## Mg5RhPd6 (Immm)
r2SCAN meta-GGA results
volume of the conventional unit cell (Z = 2): 369.1 Å³
volume per atom: 15.38 Å³

## CuAl2 (copper dialuminide) (Cmce)
r2SCAN+rVV10 results
unit cell volume (24 atoms): 365.0 Å³

## Mo2N4Zr (Cc)
r2SCAN meta-GGA results
cell volume (Z = 4): 319.2 Å³

## CsErS2 (P63/mmc)
r2SCAN+rVV10 results
cell volume (Z = 2): 223.0 Å³

## HfMo2N3 (P63/mmc)
SevenNet-l3i5 (machine-learned potential) results
cell volume V (12 atoms): 131.5 Å³

## CuGeSb2Te5 (P3m1)
rev-vdW-DF2 results
unit-cell volume (Z = 1): 253.5 Å³

## RhSiYZn (Pmmm)
r2SCAN meta-GGA results
unit cell volume: 285.3 Å³
number of atoms in the cell: 16

## Li2Se (Pnma)
HSE06 hybrid DFT results
volume of the unit cell: 198.8 Å³
number of atoms in the cell: 12

## WMo2 (P-3m1)
r2SCAN meta-GGA results
cell volume V (Z = 1): 47.39 Å³
volume per atom: 15.80 Å³

## Mg2TaN3 (C2/c)
r2SCAN meta-GGA results
cell volume V (24 atoms): 293.8 Å³
volume per atom: 12.24 Å³

## AlGa2N3 (Cmc21)
DFT (PBEsol) results
unit-cell volume: 265.6 Å³
number of atoms in the cell: 24

## Cd2ZnS3 (Imm2)
PET-OMAD-S (machine-learned potential) results
volume of the conventional unit cell: 273.0 Å³
number of atoms in the cell: 12

## C18H24Cl2N4O2 (P-1)
r2SCAN+rVV10 results
unit cell volume: 448.0 Å³
number of atoms in the cell: 50
volume per atom: 8.960 Å³

## NiO6Sr2Te (I4/m)
SevenNet-0+D3(BJ) (machine-learned potential) results
remark: not the ground state
unit cell volume: 250.7 Å³
number of atoms in the cell: 20
volume per atom: 12.54 Å³

## BiGeSc2Te2Y2 (P2/m)
r2SCAN meta-GGA results
cell volume V (Z = 1): 218.6 Å³

## BaSrTi2O6 (P4/mmm)
rigid-ion Morse (force field) results
volume of the conventional unit cell: 124.5 Å³
number of atoms in the cell: 10
volume per atom: 12.45 Å³

## TiNbC (R3m)
PET-MAD-S 1.6 (machine-learned potential) results
conventional cell volume (hexagonal axes): 123.0 Å³
number of formula units Z: 3

## Ge4La3Ni2 (C2/m)
r2SCAN meta-GGA results
volume of the conventional unit cell (18 atoms): 397.1 Å³

## Ni6PPa2Ru2 (Amm2)
r2SCAN meta-GGA results
unit-cell volume: 311.3 Å³
number of formula units Z: 2
volume per atom: 14.15 Å³

## Pt5Se4 (P21/c)
DFT-LDA results
unit cell volume (Z = 2): 324.0 Å³
volume per atom: 18.00 Å³

## LiPt2Ru (P4/mmm)
r2SCAN meta-GGA results
unit cell volume (Z = 1): 56.88 Å³
volume per atom: 14.22 Å³

## Ca2O5Ru (P21/c)
r2SCAN+rVV10 results
cell volume V: 395.5 Å³
number of formula units Z: 4
volume per atom: 12.36 Å³

## FeMn2 (I4/mmm)
r2SCAN meta-GGA results
unit cell volume (6 atoms): 77.94 Å³

## As5Ga8P3 (R3m)
PET-MAD-S 1.6+D3(BJ) (machine-learned potential) results
unit cell volume (hexagonal axes): 1030 Å³
number of formula units Z: 3
volume per atom: 21.46 Å³

## AlCa2NbO6 (P4/mmm)
MACE-MPA-0 (machine-learned potential) results
volume of the unit cell (10 atoms): 119.9 Å³
volume per atom: 11.99 Å³

## PbHfO3 (lead hafnium oxide) (R3m)
SCAN results
cell volume V (hexagonal axes): 211.5 Å³
number of formula units Z: 3

## Ge2Pd2Th (I4/mmm)
r2SCAN meta-GGA results
cell volume V (10 atoms): 189.3 Å³

## ZrS2 (zirconium disulphide) (Pca21)
PET-MAD-S 1.6 (machine-learned potential) results
unit-cell volume (Z = 4): 242.9 Å³

## HfTiO4 (hafnium titanate) (P21/m)
DFT (PBE) results
conventional cell volume (12 atoms): 142.5 Å³

## Bi2SeTe2 (Immm)
DFT (PBEsol) results
cell volume: 328.8 Å³
number of formula units Z: 2

## Al3N2P (Cmc21)
DFT (PBE) results
unit cell volume (Z = 4): 317.7 Å³
volume per atom: 13.24 Å³

## MgSi8Zr11 (P4/m)
PET-OMat-S (machine-learned potential) results
unit cell volume: 373.6 Å³
number of formula units Z: 1